| Crystal | Symmetry | System | Functional | Result |
|---|---|---|---|---|
| Bi2GeS4 | Pnma | - | r2SCAN+rVV10 | S_vib(50 K) 46.9 J/(mol K); S_vib(100 K) 108.5 J/(mol K); S_vib(200 K) 204.4 J/(mol K); S_vib(298 K) 268.1 J/(mol K); S_vib(600 K) 386.4 J/(mol K); S_vib(1000 K) 475.3 J/(mol K) |
| CaCrB3O7 | Cmme | - | r2SCAN+U | isochoric molar heat capacity at 50 K 11 J/(mol K); isochoric molar heat capacity at 100 K 44 J/(mol K); isochoric molar heat capacity at 200 K 114 J/(mol K); isochoric molar heat capacity at 298 K 168 J/(mol K); isochoric molar heat capacity at 600 K 248 J/(mol K); isochoric molar heat capacity at 1000 K 278 J/(mol K) |
| Ca3LaGa2 | Pmc2_1 | - | r2SCAN | energy above the hull (EAH) 43 meV/atom; cohesive energy (E_coh) 3.06 eV atom⁻¹; electronic density of states at the Fermi level N(E_F) 0.85 per eV per atom; bare Sommerfeld coefficient 12.06 mJ/(mol K²); ρ 3.72 g/cm³ |
| ZrNiSb | P6_3mc | in the unit cell of TiNiSb | PBEsol+DMFT | Sommerfeld constant 3.564 mJ/(mol K²) |
| Sr2Sc7Hf2In3C3O2 | P4mm | - | r2SCAN, harmonic, at constant volume | harmonic heat capacity C_V at 298 K (r2SCAN) 414 J/(mol K) |
| YRhTe | F-43m | - | PET-OMAD-S (machine-learned potential) | lowest q = 0 optical phonon frequency ν_opt (minus sign if imaginary) 136.0 cm^-1; average linear CTE at 300 K 9.897 10⁻⁶/K; Grüneisen coefficient at a temperature of 300 K 1.762; isobaric heat capacity C_p at T = 300 K 73.17 J/(mol K); entropy (298.15 K) 112.05 J/(mol K) |
| Cu13Ge3WS16 | P-43n | - | r2SCAN | isochoric molar heat capacity at 50 K 214 J/(mol K); isochoric molar heat capacity at 100 K 439 J/(mol K); isochoric molar heat capacity at 200 K 667 J/(mol K); isochoric molar heat capacity at 298 K 742 J/(mol K); isochoric molar heat capacity at 600 K 802 J/(mol K); isochoric molar heat capacity at 1000 K 815 J/(mol K) |
| RhCuTe4 | P2/m | - | PBEsol+DMFT | Sommerfeld constant 4.890 mJ/(mol K²) |